Simulation summary

- tetragonal AgPb₂Cu₂(AsO₄)₃ (space group No. 88): DFT (r2SCAN) volume of the unit cell (160 atoms) 2075 Å³
- triclinic La₇Ni₈HfO₁₆(O₂)₈ (space group No. 1): r2SCAN+U volume of the unit cell (Z = 1) 593.3 Å³
- trigonal Cd₃SSeTe (space group No. 156): Stillinger-Weber (force field) volume of the unit cell (6 atoms) 171.8 Å³
- cubic Sc₂IrZn (space group No. 225): DFT (r2SCAN) volume of the unit cell (16 atoms) 277.2 Å³
- NaScSi₂O₆ pyroxene: DFT (r2SCAN) volume of the unit cell 456.0 Å³, number of formula units Z 4
- trigonal CsKTeF₆ (space group No. 149): PET-OMat-S+D3(BJ) (machine-learned potential) volume of the unit cell (9 atoms) 214.2 Å³
- tetragonal TaMoO₅ (space group No. 129): DFT (r2SCAN) volume of the unit cell 194.9 Å³, number of formula units Z 2
- trigonal Y₃Ge₂C₁₂ (space group No. 164): rev-vdW-DF2 volume of the unit cell 222.5 Å³, number of atoms in the cell 17, volume per atom 13.09 Å³
- cubic hafnium monosilicide (space group No. 221): MACE-MPA-0 (machine-learned potential) volume of the unit cell (2 atoms) 36.32 Å³
- TiOsBe2 (space group Fm-3m): DFT (r2SCAN) volume of the unit cell (Z = 4) 182.1 Å³
- rhombohedral Mg₂PdGaO₆ (space group No. 146): SG4 volume of the unit cell (hexagonal axes, Z = 3) 303.7 Å³, volume per atom 10.12 Å³
- cubic niobium-tin: AM05 volume of the unit cell (8 atoms) 144.8 Å³
- trigonal GaIn₂AsSb₂ (space group No. 156): DFT-LDA volume of the unit cell 175.9 Å³, number of atoms in the cell 6
- α-quartz germanium dioxide: r2SCAN+rVV10 volume of the unit cell (Z = 3) 118.6 Å³, volume per atom 13.18 Å³
- Al3BN3Sb (space group P3m1): BLYP volume of the unit cell 117.3 Å³, number of atoms in the cell 8, volume per atom 14.66 Å³
- monoclinic GaSiTe₃ (space group No. 12): rev-vdW-DF2 volume of the unit cell (20 atoms) 588.2 Å³
- trigonal In₄Al₂NAs₅ (space group No. 156): DFT (r2SCAN) volume of the unit cell (12 atoms) 290.6 Å³
- monoclinic GdIrI₆ (space group No. 5): r2SCAN+rVV10 volume of the unit cell 601.9 Å³, number of formula units Z 2
- Sn (space group P6/mmm): hybrid DFT (HSE06) volume of the unit cell 27.31 Å³, number of atoms in the cell 1
- EuB6 (space group Pm-3m): r2SCAN+rVV10 volume of the unit cell 71.19 Å³, number of formula units Z 1
- trigonal CsTh₂As₃ (space group No. 164): r2SCAN+rVV10 volume of the unit cell (6 atoms) 195.8 Å³, volume per atom 32.63 Å³
- MgCd2S2Se (space group I-4m2): PET-MAD-S 1.6 (machine-learned potential) volume of the unit cell 305.9 Å³, number of formula units Z 2, volume per atom 25.49 Å³
- tetragonal Sb₂Ba₂CuO₆ (space group No. 139): MACE-MPA-0 (machine-learned potential) volume of the unit cell 379.4 Å³, number of atoms in the cell 22
- 4H-strontium manganite: PBE0 volume of the unit cell 231.2 Å³, number of atoms in the cell 20
- monoclinic AgGaSe₂O₈ (space group No. 12): SevenNet-l3i5 (machine-learned potential) volume of the unit cell 354.0 Å³, number of formula units Z 2
- (H3O)I (space group R3m): r2SCAN+rVV10 volume of the unit cell (hexagonal axes) 240.0 Å³, number of formula units Z 3
- cubic Li₂CdTl (space group No. 216): MACE-MPA-0 (machine-learned potential) volume of the unit cell (Z = 4) 323.8 Å³
- trigonal lithium hexafluorosilicate (space group No. 162): r2SCAN+rVV10 volume of the unit cell (9 atoms) 79.68 Å³
- RuAl2 (space group I4/mmm): DFT (PBEsol) volume of the unit cell 81.99 Å³, number of formula units Z 2
- c-sodium tetraselenophosphate: PET-OMAD-S (machine-learned potential) volume of the unit cell 378.1 Å³, number of formula units Z 2, volume per atom 23.63 Å³
- tetragonal HgAl₂Te₄ (space group No. 121): r2SCAN+rVV10 volume of the unit cell (Z = 2) 445.8 Å³
- trigonal RbNaMoF₆ (space group No. 163): r2SCAN+U volume of the unit cell 335.9 Å³, number of atoms in the cell 18